r²SCAN gives CoGeNi (Pnma) a mean Bader basin volume (Co) of 10.9 Å³, a mean Bader basin volume (Ni) of 10.9 Å³ and a mean Bader basin volume (Ge) of 12.7 Å³.

PBEsol gives PrCo4B (P6/mmm) a plasma energy (carriers by spin, majority) of 2.7 eV, a states at Fermi level (carriers by spin, majority) of 0.18 per eV per atom, an electron phonon coupling lambda (carriers by spin, majority) of 0.23, a transport electron phonon coupling (carriers by spin, majority) of 0.26, a plasma energy (carriers by spin, minority) of 1.4 eV and a states at Fermi level (carriers by spin, minority) of 1.17 per eV per atom.

r²SCAN gives Pt$_3$Se$_4$ (Fd$\bar{3}$m) a plasma frequency of 2.22 eV, a rms Fermi velocity of 3.86 ×10⁵ m/s and a resistivity times mean free path of 41.1 ×10⁻¹⁶ Ω m².

r²SCAN gives the (21-1) surface of Na2CuV2O4F6·2H2O (P21/c) (ending in O2F2 over OFH) an empty surface states below conduction bottom of 0.33 eV and a tensile surface stress averaged over directions of 1.0 N/m.

r²SCAN predicts that SnGeTe3 (P21/c) has a bulk modulus of 16 GPa.

r²SCAN gives CsLi2(OH)3 (P21/m) a highest phonon frequency of 3822 cm-1, a mean phonon frequency of 748 cm-1, a Debye temperature of the mean phonon frequency of 1436 K, a widest phonon gap of 2812 cm-1, a zero point energy of 139.2 meV/atom and an isochoric specific heat at 298 K of 0.752 J/(g K).

r²SCAN predicts that the random-alloy phase of ZnSn$_{0.875}$Si$_{0.125}$P$_2$ (I$\bar{4}$2d) has a mixing energy of 7.3 meV/atom, an interaction parameter of 0.268 eV per shared site, a density of 4.40 g/cm³ and a volume above Vegard's law of 0.0 %.

r²SCAN+rVV10 with HSE06 band edges predicts that a Se vacancy ($\mathrm{V_{Se}}$) in CuP$_2$Se (Pbca) (under the most favorable growth conditions for the defect) has a formation energy with Fermi level in mid gap of 1.47 eV.